Compound; Space group; Functional; Field gradient Vzz (C) [×10²¹ V/m²]; Field gradient's asymmetry (C)
CH3O3; P2_1/c; r2SCAN+rVV10; 3.66; 0.47